{"compound": "In4Ga4As3Sb5", "space_group": "Pmm2, no. 25", "method": "PET-OMat-S (machine-learned potential)", "volume of the unit cell [Å³]": 490.6, "number of atoms in the cell": 16, "volume per atom [Å³]": 30.66}
{"compound": "Mn-Ag compound MnAg3", "space_group": "P4/nmm, no. 129", "method": "r2SCAN", "unit-cell volume (8 atoms) [Å³]": 134.2}
{"compound": "BaFe2PAs", "space_group": "I4mm, no. 107", "method": "r2SCAN", "unit cell volume [Å³]": 185.9, "number of atoms in the cell": 10}
{"compound": "K2PbSnAs2", "space_group": "P3m1", "method": "r2SCAN", "cell volume V (Z = 1) [Å³]": 194.9}
{"compound": "Pd4Au3Zn", "space_group": "P4/mmm", "method": "r2SCAN", "volume of the unit cell (8 atoms) [Å³]": 126.1, "volume per atom [Å³]": 15.76}
{"compound": "Mn-Pd-Ga compound MnPdGa", "space_group": "P63/mmc, no. 194", "method": "r2SCAN", "conventional cell volume [Å³]": 89.64, "number of formula units Z": 2}
{"compound": "barium zirconium nitride BaZrN2", "space_group": "I-42d, no. 122", "method": "r2SCAN", "volume of the conventional unit cell (16 atoms) [Å³]": 310.9}
{"compound": "rubidium sodium lutetium fluoride Rb5Na7Lu4F24", "space_group": "P2, no. 3", "method": "r2SCAN", "unit cell volume [Å³]": 635.2, "number of formula units Z": 1}
{"compound": "Ni-Pt-Ag compound NiPt2Ag", "space_group": "R-3m, no. 166", "method": "r2SCAN", "unit-cell volume (hexagonal axes) [Å³]": 177.4, "number of atoms in the cell": 12}
{"compound": "SnPb3C2Ge2", "space_group": "Pmm2, no. 25", "method": "r2SCAN", "cell volume V (Z = 1) [Å³]": 193.8}
{"compound": "TiO2", "space_group": "P3121", "method": "MACE-MPA-0 (machine-learned potential)", "volume of the unit cell [Å³]": 177.5, "number of formula units Z": 3, "volume per atom [Å³]": 19.72}
{"compound": "2H-barium nickelate", "method": "r2SCAN", "unit-cell volume (10 atoms) [Å³]": 132.1}
{"compound": "molybdenum vanadium silicide MoVSi", "space_group": "F-43m, no. 216", "method": "MACE-MPA-0 (machine-learned potential)", "volume of the unit cell [Å³]": 196.6, "number of atoms in the cell": 12}
{"compound": "BaLaS2F", "space_group": "P4/nmm, no. 129", "method": "r2SCAN", "unit cell volume [Å³]": 260.9, "number of formula units Z": 2, "volume per atom [Å³]": 26.09}
{"compound": "vanadium tantalum oxide VTaO4", "space_group": "P-4m2, no. 115", "method": "PET-OMat-S (machine-learned potential)", "volume of the unit cell (Z = 1) [Å³]": 61.98, "volume per atom [Å³]": 10.33}
{"compound": "Ga3AlAs4", "space_group": "P3m1", "method": "rev-vdW-DF2", "volume of the conventional unit cell [Å³]": 190.0, "number of formula units Z": 1, "volume per atom [Å³]": 23.75}
{"compound": "sodium magnesium palladium chloride NaMgPdCl6", "space_group": "C2/c, no. 15", "method": "r2SCAN", "conventional cell volume (Z = 4) [Å³]": 848.5, "volume per atom [Å³]": 23.57}
{"compound": "YZn6Sb", "space_group": "P4/mmm", "method": "HISS", "cell volume V [Å³]": 154.3, "number of formula units Z": 1}
{"compound": "strontium magnesium arsenide Sr2MgAs2", "space_group": "Cmc21, no. 36", "method": "PET-MAD-S 1.6 (machine-learned potential)", "conventional cell volume [Å³]": 576.7, "number of atoms in the cell": 20, "volume per atom [Å³]": 28.83}
{"compound": "HfZr2TiSO7", "space_group": "C2, no. 5", "method": "WC", "unit-cell volume [Å³]": 351.9, "number of formula units Z": 2, "volume per atom [Å³]": 14.66}
{"compound": "ordered Mg0.75Cd0.25Te", "space_group": "P-43m, no. 215", "method": "PET-OMat-S (machine-learned potential)", "unit cell volume [Å³]": 280.0, "number of atoms in the cell": 8, "volume per atom [Å³]": 35.00}
{"compound": "LaRu2GeP", "space_group": "I4mm, no. 107", "method": "TPSS", "unit cell volume (Z = 2) [Å³]": 177.7}
{"compound": "V2SiAs", "space_group": "P-6m2, no. 187", "method": "PBEsol", "volume of the conventional unit cell (Z = 1) [Å³]": 55.28}
{"compound": "HgTiO3", "space_group": "R-3", "method": "r²SCAN+U", "volume of the conventional unit cell (hexagonal axes, Z = 6) [Å³]": 372.3}